Calculated properties

Within HSE06, ordered SnS₀.₄Se₀.₄Te₀.₂ (R3m) is found to have a volume of the conventional unit cell (hexagonal axes) of 826.4 Å³ and a number of atoms in the cell of 30.

Within r²SCAN, Co₂AgCu (P6̄m2) is found to have a volume of the conventional unit cell of 51.64 Å³ and a number of atoms in the cell of 4.

InF (P6₃/m) was studied in r2SCAN+rVV10, where its unit cell volume equals 259.7 Å³ and its number of atoms in the cell equals 12.

Within r²SCAN, Li3Y2Co9O18 (C2/m) is found to have a unit cell volume (Z = 2) of 620.2 Å³.